First-principles data

DFT-r2SCAN gives DyAu2Al2 intermetallic (space group P4/nmm) an ε′(633 nm) of -6.1 and an imaginary permittivity ε″ at 633 nm of 11. DFT-r2SCAN gives zirconium platinum aluminum silicide (Zr3PtAl3Si2) (space group P-62m) an ε′(633 nm) of 5.9 and an imaginary permittivity ε″ at 633 nm of 25. DFT-r2SCAN predicts that barium silver aluminum germanide (Ba2Ag5Al4Ge) (space group Amm2) has an ε′(633 nm) of -0.47 and an imaginary permittivity ε″ at 633 nm of 23. DFT-r2SCAN gives zirconium aluminum silicide (Zr2Al5Si) (space group Pbam) an ε′(633 nm) of -8.4 and an imaginary permittivity ε″ at 633 nm of 14.